DFT results

crystal  space group  functional  m(Mo) [Bohr magnetons]
orthorhombic V₆MoRu₅ intermetallic  Cmmm  r²SCAN  -0.33